DFT results

formula; symmetry; case; method; remark; result
Nb₅Ba₆S₁₇; No. 1; -; r²SCAN+rVV10 shifted to the HSE06 gap; -; "calculated onset above band gap 0.10 eV; onset of direct absorption at 10 per μm 0.65 eV; direct absorption at 589 nm 15 per μm; efficiency of an ideal solar cell 0.5 μm thick by direct absorption 14.9 %"
Cd₂HgBeS₄; No. 160; -; r²SCAN; -; "density 5.157 g/cm³; mean distance to the nearest neighbour 2.370 Å; lattice constant a 3.961 Å; lattice constant c 40.01 Å; mean distance from the Cd site to its 4 nearest neighbours 2.507 Å"
Nb₂FeO₇; No. 2; -; r²SCAN+U+rVV10; -; "density 4.09 g/cm³; energy above competing phases 94 meV/atom"
germanium disulfide (GeS₂); No. 122; germanium monovacancy, in the growth that favours it most; r²SCAN with HSE06 band edges; further charges may be stable; formation energy with Fermi level at valence band top (charge -4) 14.29 eV
BiLaOTe₂; No. 129; -; r²SCAN+rVV10; -; "elastic constant (C11) 110 GPa; elastic constant (C12) 48.4 GPa; elastic constant (C13) 33.0 GPa; elastic constant (C33) 65.3 GPa; elastic constant (C44) 4.4 GPa; elastic constant (C66) 62.5 GPa"
manganese(II) sulfate (MnSO₄); No. 2; -; r²SCAN+U; -; magnetic moment 0.00 μB per atom
Ta₂ScMgN₄ (0001) surface; No. 164; -; r²SCAN; -; surface energy 2.61 J/m²
TiCu₂BaS₄; No. 17; -; r²SCAN+rVV10; -; bulk modulus 46 GPa
AlHf3N2; P63/mmc; -; r²SCAN; -; "shear modulus 140 GPa; Young's modulus 339 GPa"
RuAl(110) on Ti2N(111) (anti-rutile structure); -; -; r²SCAN+rVV10; this method failed its lab check; "work of separation 3.62 J/m²; work of adhesion (at most twice the metal's surface energy) 3.62 J/m²; contact angle 70 degrees"
ErSm₂K₃Se₆; No. 12; -; r²SCAN+rVV10; -; volume 29.1 Å³ per atom
garnet-type Fe₂Ca₃Ge₃O₁₂; -; -; r²SCAN+U; -; magnetic moment 0.00 μB per atom